[r²SCAN] MgN2Zn2 in Ibca, no. 73: volume of the conventional unit cell (80 atoms) = 930.4 Å³
[r2SCAN+rVV10] AlAuS2 in Ibam, no. 72: unit cell volume (Z = 4) = 341.1 Å³